monoclinic ReCs2O2F4 (space group C2/m) was studied in r²SCAN, where its μ_0M equals 0.068 T.
Within r²SCAN+U, Sr10Fe10O29 (space group Pmmm) is found to have a μ_0M of 0.14 T and an electron spin polarisation at ε_F of 56 %.
monoclinic GaAu6Mn (space group C2/m) was studied in r²SCAN, where its μ_0M equals 0.39 T and its electron spin polarisation at ε_F equals 1 %.
Within r²SCAN, monoclinic U2Eu3O10 (space group C2/m) is found to have a μ_0M of 1.12 T and an electron spin polarisation at ε_F of 100 %.
Within r²SCAN+U, trigonal ULiRbCl6 (space group P-31c) is found to have a μ_0M of 0.080 T.
tetragonal BiNi9Mn2 (space group P4/mmm) was studied in r²SCAN, where its μ_0M equals 0.98 T and its electron spin polarisation at ε_F equals -26 %.
Within r²SCAN, rhombohedral Ti4MgS8 (space group R-3m) is found to have a μ_0M of 0.065 T and an electron spin polarisation at ε_F of 39 %.
Within r²SCAN, Sc4Ga3Ge (space group Pmm2) is found to have a μ_0M of 0.033 T and an electron spin polarisation at ε_F of 1 %.
monoclinic ordered CeBr2.5Cl0.5 (space group Pm) was studied in r²SCAN+U, where its μ_0M equals 0.096 T.
monoclinic MoRb2CsF6 (space group P21/c) was studied in r²SCAN+U, where its μ_0M equals 0.17 T.
tetragonal Pt6Pd23Sb (space group I4/mmm) was studied in r²SCAN, where its μ_0M equals 0.21 T and its electron spin polarisation at ε_F equals -29 %.
Within r²SCAN, orthorhombic Rh3MnNb2 (space group Cmmm) is found to have a μ_0M of 0.27 T and an electron spin polarisation at ε_F of -49 %.
monoclinic Pt3GdBa4O12 (space group C2/m) was studied in r²SCAN, where its μ_0M equals 0.23 T and its electron spin polarisation at ε_F equals 79 %.
Cs4NpF10 (space group I4/m) was studied in r²SCAN+U, where its μ_0M equals 0.033 T.
monoclinic Ga2Y4O (space group P21/m) was studied in r²SCAN, where its μ_0M equals 0.025 T and its electron spin polarisation at ε_F equals 24 %.
Ba4U3O10 (space group C2) was studied in r²SCAN+U, where its μ_0M equals 0.22 T.
rhombohedral HfCr3Cu2Se8 (space group R-3m) was studied in r²SCAN, where its μ_0M equals 0.33 T and its electron spin polarisation at ε_F equals 54 %.
Within r²SCAN, tetragonal CuPtPdRh (space group P4mm) is found to have a μ_0M of 0.39 T and an electron spin polarisation at ε_F of -27 %.
Within r²SCAN, monoclinic Ag2Pd8Fe (space group C2/m) is found to have a μ_0M of 0.39 T and an electron spin polarisation at ε_F of -58 %.
orthorhombic C4H4N2NiO10V4 (space group Cmcm) was studied in r²SCAN+rVV10, where its μ_0M equals 0.17 T.
Within r²SCAN, monoclinic Rh2NiLa6 (space group P21/c) is found to have a μ_0M of 0.034 T and an electron spin polarisation at ε_F of -2 %.
trigonal NiFe2 (space group P-3m1) was studied in r²SCAN, where its μ_0M equals 2.14 T and its electron spin polarisation at ε_F equals -72 %.
monoclinic Pt2Pd8V (space group C2/m) was studied in r²SCAN, where its μ_0M equals 0.012 T and its electron spin polarisation at ε_F equals 34 %.
monoclinic InGdI6 (space group C2) was studied in r²SCAN+rVV10, where its μ_0M equals 0.25 T.